orthorhombic Cu2Ni (space group Immm); WC; volume of the unit cell: 65.60 Å³; number of formula units Z: 2
trigonal AsNa7Pd4 (space group P3m1); DFT (PBEsol); volume of the unit cell: 293.4 Å³; number of formula units Z: 1; volume per atom: 24.45 Å³
tetragonal Al2Co3Nb (space group P4/mmm); optB88-vdW; volume of the unit cell: 74.09 Å³; number of atoms in the cell: 6
triclinic Ba4S5Se3 (space group P1); r2SCAN meta-GGA; volume of the unit cell: 375.9 Å³; number of formula units Z: 1